DFT results

Crystal  Functional  Remark  Result
film of cubic TbHg(100) on cubic BaSnO₃(100)  r²SCAN+rVV10 with HSE06 band edges  this method failed a lab check: a barrier's change between two metals on one substrate; 4f levels left out  electron barrier -0.966 eV; hole barrier 3.55 eV
film of orthorhombic Ni₃B(010) on hexagonal BeO(10-10)  r²SCAN+rVV10 with HSE06 band edges  this method failed a lab check: a barrier's change between two metals on one substrate  electron barrier 4.81 eV; hole barrier 4.78 eV
LaGaO₃(120) covered by Pb(001)  r²SCAN+rVV10 with HSE06 band edges  -  electron barrier 2.12 eV
monolayer WS2 on WSi2(110)  r²SCAN+rVV10 with HSE06 band edges  this method failed a lab check: a barrier's change between two contacts, against spectra  electron barrier 0.525 eV; hole barrier 1.541 eV